Simulation summary

AsLaSSr (space group R3m) by SevenNet-0 (machine-learned potential) => cell volume per atom 29 Å3/atom
NaO<sub>4</sub>V<sub>2</sub> (space group C2/c) by r2SCAN => magnetic moment per atom 0.4 μB/atom
RhS<sub>3</sub>Sb (space group P2<sub>1</sub>/m) by r2SCAN+rVV10 => exfoliation energy 19.1 meV Å⁻², exfoliation energy 44 meV per atom, exfoliation energy E<sub>exf</sub> referenced to a more stable stacking sequence 20.0 meV Å⁻²
MnMoTiW (space group F-43m) by r2SCAN => occupation n_3d per Mn atom 5.8, E<sub>F</sub>-referenced center of mass of the occupied Mn 3d partial DOS -1.84 eV
Co<sub>3</sub>GaPb<sub>2</sub> (space group P6/mmm), (10-10) surface by r2SCAN => E<sub>vac</sub> − E<sub>F</sub> 4.2 eV
C₆H₆AgN₃O₅ (space group P-1) by r2SCAN+rVV10 => principal EFG component V<sub>zz</sub> at the Ag site -13.0 ×10²¹ V/m², asymmetry parameter η of the Ag EFG tensor 0.64
Ba<sub>2</sub>Pd<sub>6</sub>SbTe (space group C2/m) by r2SCAN => interband contribution to ε<sub>2</sub> at 3 eV 9.3, interband contribution to ε<sub>2</sub> at 5 eV 4.6
wurtzite AlSb (space group P63mc), interstitial H, in the growth that favours it most by r2SCAN+rVV10 with HSE06 band edges => formation energy E<sub>f</sub> of the defect with charge +1 for a Fermi level at the top of the valence band 1.52 eV, formation energy E<sub>f</sub> of the defect with charge -1 for a Fermi level at the top of the valence band 2.37 eV
HfOsTi<sub>4</sub> (space group C2/m) by r2SCAN => interband contribution to ε<sub>2</sub> at 0.5 eV 70, interband contribution to ε<sub>2</sub> at 0.75 eV 48, interband contribution to ε<sub>2</sub> at 1 eV 33, interband contribution to ε<sub>2</sub> at 1.25 eV 27, interband contribution to ε<sub>2</sub> at 1.5 eV 25, interband contribution to ε<sub>2</sub> at 2 eV 24
SSc<sub>5</sub>Se<sub>5</sub> (space group C2/m), (010) surface by r2SCAN => E<sub>vac</sub> − E<sub>F</sub> 3.4 eV
Zn3Sb4O6F6 (space group I-43m) by HSE06 => theoretical VBM–CBM gap 4.6 eV
Cmc21 WP2(010) on R-3m CsICl2(10-11) by r2SCAN+rVV10 (remark: this method failed a lab check: work of separation) => ideal work of separation (W<sub>sep</sub>) 0.96 J m-2
Y2GaSb4 (space group P-4m2) by r2SCAN => mean density of states in a window of roughly ±0.2 eV centred on E<sub>F</sub> 0.372 states/eV per atom
barium holmium tantalate (Ba<sub>2</sub>HoTaO<sub>6</sub>) (space group I4/m), hole transport by r2SCAN + spin-orbit coupling => Seebeck coefficient S at T = 900 K and doping concentration 1e+18 cm⁻³ 876 uV/K, Seebeck coefficient S at T = 900 K and doping concentration 1e+19 cm⁻³ 677 uV/K, Seebeck coefficient S at T = 900 K and doping concentration 1e+20 cm⁻³ 479 uV/K, Seebeck coefficient S at T = 900 K and doping concentration 1e+21 cm⁻³ 281 uV/K
vanadium(IV) carbonate (V(CO<sub>3</sub>)<sub>2</sub>) (space group I-42d) by r2SCAN+U => distance to the convex hull 73 meV per atom, calculated density 2.65 g/cm3
indium oxyhydroxide (InO(OH)) (space group Pmn2<sub>1</sub>) by r2SCAN (remark: signs depend on the cell's orientation) => piezoelectric charge constant (d<sub>15</sub>) -3.8 pC/N, piezoelectric charge constant (d<sub>24</sub>) 2.5 pC/N, piezoelectric charge constant (d<sub>31</sub>) -1.4 pC/N, piezoelectric charge constant (d<sub>32</sub>) 1.1 pC/N, piezoelectric charge constant (d<sub>33</sub>) 5.0 pC/N